Calculated properties

Within r2SCAN, AuCu2Sn4 (space group R-3m) is found to have a cell volume V (hexagonal axes, 21 atoms) of 446.1 Å³.
K2ScBO4 (space group F-43m) was studied in r2SCAN+SOC, where its unit cell volume (32 atoms) equals 483.0 Å³ and its volume per atom equals 15.10 Å³.
Within r2SCAN+SOC, GeSbZr (space group P4/nmm) is found to have a volume of the unit cell (6 atoms) of 127.2 Å³.
GeS4SbSc (space group F222) was studied in PET-MAD-S 1.6 (machine-learned potential), where its unit cell volume equals 612.9 Å³ and its number of formula units Z equals 4.
Within r2SCAN+D3(BJ), ClFILa (space group R3m) is found to have a conventional cell volume (hexagonal axes, 12 atoms) of 332.7 Å³.
Within MS2, H4PtRb2 (space group I4/mmm) is found to have a cell volume V of 292.4 Å³ and a number of atoms in the cell of 14.
Within r2SCAN, B2Co2Nb (space group Cmc21) is found to have a volume of the conventional unit cell (Z = 4) of 192.6 Å³.
Within r2SCAN, YAuSi (space group P-6m2) is found to have a conventional cell volume of 62.34 Å³ and a number of formula units Z of 1.
Within LDA, LaCo2B2 (space group I4/mmm) is found to have a unit cell volume (10 atoms) of 125.4 Å³.
Within r2SCAN+rVV10, LiPSn (space group R3m) is found to have a cell volume V (hexagonal axes, 9 atoms) of 201.8 Å³.
zincblende Si0.5Ge0.5 was studied in vdW-DF3-opt2, where its volume of the unit cell equals 172.0 Å³ and its number of atoms in the cell equals 8.
Cd4PbTe5 (space group I4/m) was studied in r2SCAN, where its unit cell volume equals 588.8 Å³ and its number of formula units Z equals 2.
HgZn3Se2Te2 (space group Pmm2) was studied in Stillinger-Weber (force field), where its cell volume equals 213.7 Å³, its number of formula units Z equals 1 and its volume per atom equals 26.71 Å³.
Within r2SCAN, tin dioxide (space group P6222) is found to have a cell volume V (9 atoms) of 204.5 Å³ and a volume per atom of 22.73 Å³.
LaPt2U (space group Pmmn) was studied in r2SCAN, where its cell volume (Z = 2) equals 193.4 Å³ and its volume per atom equals 24.18 Å³.
Within PET-MAD-S 1.6 (machine-learned potential), MoV2W (space group Fm-3m) is found to have a conventional cell volume of 233.0 Å³, a number of formula units Z of 4 and a volume per atom of 14.56 Å³.